Calculations on NiCuIn (P3m1, no. 156) with SevenNet-l3i5 (machine-learned potential) yield a volume of the unit cell (Z = 2) of 87.14 Å³.
Calculations on Mg₂BeCd₃S₆ (P3m1, no. 156) with PET-OMat-S (machine-learned potential) yield a volume of the unit cell of 278.2 Å³ and a number of atoms in the cell of 12.
With r2SCAN+U, we obtain for Cr₃VO₆ (R3̄, no. 148) a volume of the unit cell (hexagonal axes) of 589.2 Å³, a number of formula units Z of 6 and a volume per atom of 9.820 Å³.
With LDA, we obtain for IrCo (R3̄m, no. 166) a volume of the unit cell (hexagonal axes, 6 atoms) of 72.79 Å³.
Calculations on B19 VPt (Pmma, no. 51) with PBEsol yield a volume of the unit cell (Z = 2) of 55.14 Å³.
Calculations on TaW (Cmmm, no. 65) with SevenNet-0 (machine-learned potential) yield a volume of the unit cell (Z = 2) of 68.45 Å³.
With OFR2, we obtain for La₂ScInO (P4/mmm, no. 123) a volume of the unit cell (Z = 1) of 115.6 Å³.
Calculations on Sc₄Mo₄Sn₃Ge (I4mm, no. 107) with HSE06 yield a volume of the unit cell of 465.4 Å³ and a number of formula units Z of 2.